compound, space group, system, theory, remark, result
Ga3Co2Fe3, "R3m, rhombohedral", "neutral cobalt-on-iron antisite (Co_Fe) (next to 6 Co, 1 Fe and 7 Ga), 48-atom cell", DFT (PBEsol), -, density of electronic states g(E) within roughly 0.4 eV on either side of the Fermi level 0.818 states/eV per atom; total magnetization of the cell 0.082 Bohr magnetons; maximum spin magnetic moment on a single atom 2.658 Bohr magnetons
Zn2Ag4CaSr5, "C2/m, monoclinic", at 8 GPa, AM05, -, density of electronic states g(E) within roughly 0.4 eV on either side of the Fermi level 0.676 states/eV per atom
FeCoAl4O8, F-43m, on the lattice of CdCoAl4O8, DFT (r2SCAN), -, density of electronic states g(E) within roughly 0.4 eV on either side of the Fermi level 0.240 states/eV per atom; near-EF spin polarization -100 %; maximum spin magnetic moment on a single atom 3.429 Bohr magnetons
Co2TiZr2Si3, "Cmc2_1, orthorhombic", -1% biaxial strain in the (001) plane, WC, -, density of electronic states g(E) within roughly 0.4 eV on either side of the Fermi level 0.779 states/eV per atom
Ta6TiHfSi4, "Amm2, orthorhombic", -, hybrid DFT (HSE06), -, density of electronic states g(E) within roughly 0.4 eV on either side of the Fermi level 0.439 states/eV per atom; GH 129.9 GPa; Hill Young's modulus EH 323.5 GPa; frequency of the highest optical mode at Γ in the computed cell 438.2 cm⁻¹; mixing enthalpy with respect to Fmm2 HfTa3Si2 and Fmm2 TiTa3Si2 0.438 meV per atom; Poisson's ratio (Voigt–Reuss–Hill average) 0.245
Sn3Ta2Te10, "P-3m1, trigonal", "+3% biaxial strain in the (0001) plane, other dimensions held", r²SCAN+D3(BJ), -, density of electronic states g(E) within roughly 0.4 eV on either side of the Fermi level 0.504 states/eV per atom; ΔE vs. the undeformed cell 16.93 meV per atom; mean biaxial stress (tension positive) 2.828 GPa
Y6Si2SbTe3, "P-1, triclinic", "indium dopant on a silicon site (In_Si), 1 in 6", r²SCAN+SOC, -, density of electronic states g(E) within roughly 0.4 eV on either side of the Fermi level 0.256 states/eV per atom
InZr2N, "P2_1/m, monoclinic", -, DFT (PBEsol), -, density of electronic states g(E) within roughly 0.4 eV on either side of the Fermi level 0.517 states/eV per atom
Pt2LaMg2, "P4/mmm, tetragonal", -, r²SCAN-L, -, density of electronic states g(E) within roughly 0.4 eV on either side of the Fermi level 0.539 states/eV per atom
MoSn3S8, P3m1, -, hybrid DFT (HSE06), -, density of electronic states g(E) within roughly 0.4 eV on either side of the Fermi level 0.110 states/eV per atom
ZnNi4U, "F-43m, cubic", -, DFT (PBEsol), -, density of electronic states g(E) within roughly 0.4 eV on either side of the Fermi level 1.355 states/eV per atom
Mn2WNb, "P4/mmm, tetragonal", P4/mmm order with 33% unlike pairs, hybrid DFT (HSE06), -, density of electronic states g(E) within roughly 0.4 eV on either side of the Fermi level 0.420 states/eV per atom
Sn3P4, "R-3m, rhombohedral", -, MS-B86bl, -, density of electronic states g(E) within roughly 0.4 eV on either side of the Fermi level 0.234 states/eV per atom
AlCu2S3, "Cc, monoclinic", "lead dopant on an aluminum site (Pb_Al), 1 in 6", DFT (r2SCAN), -, density of electronic states g(E) within roughly 0.4 eV on either side of the Fermi level 0.476 states/eV per atom
In2Al2N3P, Pm, "neutral Al vacancy (next to 3 N and 1 P), 32-atom cell", TASK, -, density of electronic states g(E) within roughly 0.4 eV on either side of the Fermi level 0.235 states/eV per atom
ZnRhIrTa, "Imm2, orthorhombic", -, DFT (r2SCAN), -, density of electronic states g(E) within roughly 0.4 eV on either side of the Fermi level 0.284 states/eV per atom
Ga4Co2Mn, "P4/mmm, tetragonal", "neutral boron interstitial defect (B_i), 28-atom cell", DFT (r2SCAN), -, density of electronic states g(E) within roughly 0.4 eV on either side of the Fermi level 0.455 states/eV per atom; maximum spin magnetic moment on a single atom 3.225 Bohr magnetons
SnGe11, C222, -, GFN1-xTB (tight binding), -, density of electronic states g(E) within roughly 0.4 eV on either side of the Fermi level 0.064 states/eV per atom; GH 32.70 GPa; Hill Young's modulus EH 84.84 GPa; Poisson's ratio (Voigt–Reuss–Hill average) 0.297; empirical-model Hv 4.938 GPa; longitudinal sound velocity vl (polycrystalline) 4.712 km/s
GeSiC3, Imm2, "Ga substituting for C (next to 3 C), 1 in 30", r²SCAN+SOC, -, density of electronic states g(E) within roughly 0.4 eV on either side of the Fermi level 0.082 states/eV per atom
Ga3B2SbN3As3, "P31m, trigonal", at 4.5 GPa, DFT (PBEsol), -, density of electronic states g(E) within roughly 0.4 eV on either side of the Fermi level 0.197 states/eV per atom
Au4Sc2HgAgSi4, "Imm2, orthorhombic", -, DFT (PBEsol), -, density of electronic states g(E) within roughly 0.4 eV on either side of the Fermi level 0.352 states/eV per atom; GH 35.75 GPa; Hill Young's modulus EH 97.07 GPa; frequency of the highest optical mode at Γ in the computed cell 352.4 cm⁻¹; mixing enthalpy with respect to P-6m2 HgScAu2Si2 and P-6m2 AgScAu2Si2 9.494 meV per atom; Poisson's ratio (Voigt–Reuss–Hill average) 0.357
GeTe5, Cmcm, -, rev-vdW-DF2, doubtful, density of electronic states g(E) within roughly 0.4 eV on either side of the Fermi level 0.481 states/eV per atom
AuPt3La4, "Pmm2, orthorhombic", -, WC, -, density of electronic states g(E) within roughly 0.4 eV on either side of the Fermi level 0.763 states/eV per atom
V15Al, Pm-3m, "neutral V vacancy (site 1 of 4), 32-atom cell", DFT (LDA), -, density of electronic states g(E) within roughly 0.4 eV on either side of the Fermi level 1.448 states/eV per atom